DFT results

With DFT (PBEsol), we obtain for perovskite lanthanum lutetium oxide a volume of the unit cell of 288.1 Å³ and a number of formula units Z of 4. With HSEsol, we obtain for Ir3Mg (Imm2) a volume of the unit cell (Z = 2) of 111.5 Å³. With DFT (r2SCAN), we obtain for Mn2LuLaO6 (R3) a volume of the unit cell (hexagonal axes) of 349.2 Å³ and a number of atoms in the cell of 30. With DFT (r2SCAN), we obtain for PdRu4Sc5 (P4/mmm) a volume of the unit cell of 165.5 Å³, a number of formula units Z of 1 and a volume per atom of 16.55 Å³.